Calculated properties

* Ge3Se5Sn3Te [P3m1]: SCAN+rVV10 volume of the unit cell 308.1 Å³, number of atoms in the cell 12
* InNpO6Rb2 [Fm-3m]: r²SCAN volume of the unit cell (Z = 4) 600.4 Å³
* O8Si2TiZr [P-4m2]: rigid-ion Morse (force field) volume of the unit cell (12 atoms) 265.4 Å³
* CMg2 [Fm-3m]: HSE06 volume of the unit cell 158.7 Å³, number of atoms in the cell 12
* hexagonal La2O2S [P-3m1]: revTPSS volume of the unit cell (Z = 1) 98.65 Å³
* AlCoCu2 [R3m]: PBEsol volume of the unit cell (hexagonal axes) 141.7 Å³, number of formula units Z 3, volume per atom 11.81 Å³
* Bi2In3O8 [C2/m]: r²SCAN volume of the unit cell 378.6 Å³, number of formula units Z 2
* CMn3Sn [R-3m]: PBE volume of the unit cell (hexagonal axes) 181.3 Å³, number of formula units Z 3, volume per atom 12.09 Å³